DFT results

## L12 Al3Dy
r²SCAN results
modulus of rigidity: 73 GPa
E-modulus: 169 GPa

## (100) Al4AuCu surface [P4/mmm], half a plane of CuAl2 termination above AuAl2
r²SCAN results
work function: 4.39 eV

## PdRb2C2 [P-3m1], hole transport
HSE06 + spin-orbit coupling results
S (600 K, doping 1e+18 cm⁻³): 768 uV/K
S (600 K, doping 1e+19 cm⁻³): 570 uV/K
S (600 K, doping 1e+20 cm⁻³): 371 uV/K
S (600 K, doping 1e+21 cm⁻³): 173 uV/K

## Mn2K3I2Cl5 [I4/mmm]
r²SCAN+U+rVV10 results
mh* (ab plane): 4.3 m0
c-axis hole effective mass: 2.3 m0

## M'-YTaO4 [P2/c], Ti on Ta's site
r²SCAN with HSE06 band edges results
remark: further charges may be stable
zero-phonon transition energy for electron capture by the q = 0 defect: 4.64 eV
Franck-Condon shift dFC for capture of an electron by a center of charge 0: 1.10 eV
average vibrational quantum for electron capture by a centre of charge 0: 56 meV
S (Huang–Rhys, lower bound) for e⁻ capture at q = 0: 19.6
classical ΔEb for nonradiative electron capture at charge 0: 2.86 eV
photoluminescence peak energy for radiative recombination of a conduction-band electron with the defect in charge state 0: 3.54 eV

## GaBNP [Pmc21]
r²SCAN results
calculated largest eigenvalue gap in the neighborhood of the Fermi level: 0.761 eV
calculated E_LUMO − E_HOMO: 0.761 eV

## wurtzite zinc(II) oxide [P63mc], aluminum replacing zinc (Al_Zn)
HSE results
total magnetization for charge state q = +1: 0 Bohr magnetons

## lanthanum zinc titanate (La2ZnTiO6) [P21/c]
r²SCAN results
vibrational free energy at 50 K: 56 meV/atom
vibrational free energy at 100 K: 54 meV/atom
vibrational free energy at 200 K: 43 meV/atom
vibrational free energy at 298 K: 24 meV/atom
vibrational free energy at 600 K: -73 meV/atom
vibrational free energy at 1000 K: -259 meV/atom